First-principles data

Crystal	Symmetry	experimental value	Functional	Remark	Net magnetic moment [μB/atom]
rhombohedral FeBiO₃	R3c, rhombohedral	FeBiO3 (perovskite): saturation moment per atom = 0.01 μB (in a saturating field, 5 K, weak ferromagnetism of canted antiferromagnet, epitaxial film, SQUID magnetometry)	PBEsol+U	-	0.00
Hg4Se3S	P3221	-	r2SCAN+rVV10	-	0.00
Ni(HCO₃)₂	Pbca, orthorhombic	-	r2SCAN+U	the magnetic order is undecided	0.18
Tl2HgPuCl6	R3	-	r2SCAN+rVV10	-	0.40
PdFePt₂	Imm2, orthorhombic	-	HSEsol	-	1.12
UK₃I₂Cl₆	C2/m, monoclinic	-	r2SCAN+U	-	0.08
PoTe2	P-3m1	-	HSE06+D3	-	0.00
cubic Laves phase Zn₂Zr	-	saturation moment per atom = 0.0567 μB	DFT (LDA)	-	0.12
MnRh5Ir2	I4/mmm	-	DFT (r2SCAN)	-	0.39
MnSi2	I4/mmm	-	DFT (r2SCAN)	-	0.00
Rb3UCl7	Cm	-	r2SCAN+U	-	0.18
Cu₃V	Pm3̄m, cubic	-	LDA (VWN)	-	0.71